First-principles data

V2C on diamond(001) was studied in r2SCAN with HSE06 band edges (remark: this method failed its lab check), where its n-type SBH equals 3.93 eV and its p-type SBH equals 1.37 eV.
Within r2SCAN+rVV10 with HSE06 band edges, YOF (0001) covered by Ga (010) is found to have an n-type SBH of 3.02 eV.
Within r2SCAN with hybrid band edges, a-Zr₀.₆Si₀.₄O₁.₇₁N₀.₁₉ in contact with 4H-SiC (remark: a learned potential made the glass; this method failed a lab check: barrier for electrons) is found to have a conduction band offset (CBO, Zr₀.₆Si₀.₄O₁.₇₁N₀.₁₉ minus 4H-SiC) of 0.963 eV.
VH2 on c-BN(001) was studied in r2SCAN with HSE06 band edges (remark: this method failed its lab check), where its n-type SBH equals 2.28 eV and its p-type SBH equals 3.50 eV.
Within r2SCAN with hybrid band edges, a-Sc₀.₈Y₀.₂O₁.₅ in contact with SiGe₃ (remark: a learned potential made the glass; this method failed its lab check) is found to have a conduction band offset (CBO, Sc₀.₈Y₀.₂O₁.₅ minus SiGe₃) of 2.352 eV and a valence band offset (VBO, barrier for holes from SiGe₃ into Sc₀.₈Y₀.₂O₁.₅) of 2.785 eV.
Fm-3m TaN(100) on P41212 TeO2(101) was studied in r2SCAN+rVV10 with HSE06 band edges (remark: this method failed a lab check: a barrier's change between two metals on one substrate), where its n-type SBH equals 1.20 eV and its p-type SBH equals 2.93 eV.
YPb3 on GaN(10-10) was studied in r2SCAN with HSE06 band edges (remark: this method failed its lab check), where its n-type SBH equals 0.85 eV and its p-type SBH equals 2.30 eV.
Within r2SCAN+rVV10 with HSE06 band edges, an As (011̄2) contact to 1L antimonene (remark: this method failed a lab check: a barrier's change between two contacts, against spectra) is found to have an n-type SBH of 0.792 eV and a p-type SBH of 0.677 eV.
Within r2SCAN with hybrid band edges, amorphous Zr0.8Hf0.2O2 on SiGe (remark: a learned potential made the glass; this method failed its lab check) is found to have a conduction band offset (CBO, Zr₀.₈Hf₀.₂O₂ minus SiGe) of 1.478 eV and a valence band offset (VBO, barrier for holes from SiGe into Zr₀.₈Hf₀.₂O₂) of 3.165 eV.
Within r2SCAN with HSE06 band edges, Si (111) covered by Pt₂Si, with Er segregation (remark: this method failed its lab check; 4f levels left out) is found to have an n-type SBH of 0.66 eV and a p-type SBH of 0.46 eV.
Within r2SCAN with HSE06 band edges, 6H-SiC (0001) covered by Zr₂Rh (remark: this method failed its lab check) is found to have an n-type SBH of 1.13 eV and a p-type SBH of 1.78 eV.
Within r2SCAN+rVV10 with HSE06 band edges, Pm-3m NbIr3(100) on F-43m InP(100) (remark: this method failed a lab check: a barrier's change between two metals on one substrate) is found to have an n-type SBH of 0.302 eV and a p-type SBH of 1.08 eV.
Within r2SCAN+rVV10 with HSE06 band edges, an Al (111) contact to 1L WSSe (Se side down) (remark: this method failed a lab check: a barrier's change between two contacts, against spectra) is found to have an n-type SBH of 0.883 eV and a p-type SBH of 1.047 eV.
Within r2SCAN with HSE06 band edges, PtSb on Si(110) (remark: this method failed its lab check) is found to have an n-type SBH of 0.78 eV and a p-type SBH of 0.34 eV.
Within r2SCAN with HSE06 band edges, Ga₂AsSb (001) covered by Mo₂C (remark: this method failed a lab check: a barrier's change between two contacts on one III–V crystal; this method failed a lab check: a barrier's change between two nitrides or other such compounds on Si or Ge) is found to have an n-type SBH of 0.18 eV and a p-type SBH of 0.24 eV.
Ge (100) covered by Sc₃Si₅ was studied in r2SCAN with HSE06 band edges, where its n-type SBH equals 0.210 eV and its p-type SBH equals 0.442 eV.
the fluorite-type PtIn₂ (111)/InSe (0001) (P6₃/mmc) contact was studied in r2SCAN+rVV10 with HSE06 band edges (remark: this method failed a lab check: a barrier's change between two metals on one substrate), where its n-type SBH equals -0.280 eV and its p-type SBH equals 1.40 eV.
Si (110) covered by Ca₅Si₃ was studied in r2SCAN with HSE06 band edges, where its n-type SBH equals 0.60 eV and its p-type SBH equals 0.52 eV.
Within r2SCAN+rVV10 with HSE06 band edges, the β′-NbRu (101)/tetragonal Sr₂TiO₄ (001) contact (remark: this method failed a lab check: a barrier's change between two metals on one substrate) is found to have an n-type SBH of -0.0190 eV and a p-type SBH of 3.55 eV.
Within r2SCAN+rVV10 with HSE06 band edges, the tetragonal Co₂B (101)/cubic RuSi (110) contact (remark: this method failed a lab check: a barrier's change between two metals on one substrate) is found to have an n-type SBH of 0.45 eV and a p-type SBH of 0.25 eV.
Within r2SCAN+rVV10 with HSE06 band edges, the rhombohedral Sb (0001)/trigonal MgI₂ (0001) contact, coincidence cell 2 (remark: this method failed a lab check: a barrier's change between two metals on one substrate) is found to have an n-type SBH of 1.32 eV and a p-type SBH of 2.82 eV.
Within r2SCAN+rVV10 with HSE06 band edges, the cubic NbN (100)/defect chalcopyrite ZnIn₂Te₄ (100) contact (remark: this method failed a lab check: a barrier's change between two metals on one substrate) is found to have an n-type SBH of 1.09 eV and a p-type SBH of 0.36 eV.
the α-Al (111)/tetragonal NbO₂ (101) contact was studied in r2SCAN+rVV10 with HSE06 band edges (remark: this method failed a lab check: a barrier's change between two metals on one substrate), where its n-type SBH equals 0.366 eV and its p-type SBH equals 1.15 eV.
Cmcm ScGe2(010) on Pna21 MgGeN2(010) was studied in r2SCAN+rVV10 with HSE06 band edges (remark: this method failed a lab check: a barrier's change between two metals on one substrate), where its n-type SBH equals 0.92 eV and its p-type SBH equals 3.25 eV.
the tetragonal NbP (001)/tetragonal Ga₂AsP (100) [zincblende (110)] contact was studied in r2SCAN+rVV10 with HSE06 band edges (remark: this method failed a lab check: a barrier's change between two metals on one substrate), where its n-type SBH equals 1.28 eV and its p-type SBH equals 0.476 eV.
Pm-3m ScAl3(100) on I41/amd Mg2NF(001) was studied in r2SCAN+rVV10 with HSE06 band edges (remark: this method failed a lab check: a barrier's change between two metals on one substrate), where its n-type SBH equals 1.12 eV and its p-type SBH equals 2.56 eV.
Within r2SCAN with HSE06 band edges, ZnSe (001) covered by Pt₂Si (remark: this method failed a lab check: a barrier's change between two contacts on one III–V crystal; this method failed a lab check: a barrier's change between two nitrides or other such compounds on Si or Ge) is found to have an n-type SBH of 0.86 eV and a p-type SBH of 1.43 eV.
Within r2SCAN with HSE06 band edges, Si (111) covered by Ag₃Sn (remark: this method failed its lab check) is found to have an n-type SBH of 0.69 eV and a p-type SBH of 0.42 eV.
Within r2SCAN+rVV10 with HSE06 band edges, Pt(001) on Mg2SiO4(100) (olivine structure) is found to have an n-type SBH of 4.18 eV.
an Os (0001) contact to 1L WSe₂ was studied in r2SCAN+rVV10 with HSE06 band edges (remark: this method failed a lab check: a barrier's change between two contacts, against spectra), where its n-type SBH equals 0.863 eV and its p-type SBH equals 0.886 eV.
Within r2SCAN+rVV10 with HSE06 band edges, the fcc Au (111)/trigonal CaI₂ (0001) contact (remark: this method failed a lab check: a barrier's change between two metals on one substrate) is found to have an n-type SBH of 1.87 eV and a p-type SBH of 2.41 eV.
Pnma IrSi(011) on P63mc CdSe(10-10) was studied in r2SCAN+rVV10 with HSE06 band edges (remark: this method failed a lab check: a barrier's change between two metals on one substrate), where its n-type SBH equals 0.386 eV and its p-type SBH equals 1.07 eV.